First-principles data

r2SCAN+rVV10 predicts that La2CaGeO6 (R-3) has a unit cell volume (hexagonal axes, Z = 3) of 389.4 Å³ and a volume per atom of 12.98 Å³.

PBEsol gives defect chalcopyrite Ga2CdTe4 (I-4) a unit cell volume of 438.3 Å³, a number of formula units Z of 2 and a volume per atom of 31.30 Å³.

GFN1-xTB (tight binding) gives Al3Ga4NAs6 (R3m) a unit cell volume (hexagonal axes) of 898.7 Å³, a number of atoms in the cell of 42 and a volume per atom of 21.40 Å³.

HSE12 gives InGa4P2As3 (R3m) a unit cell volume (hexagonal axes) of 684.3 Å³, a number of atoms in the cell of 30 and a volume per atom of 22.81 Å³.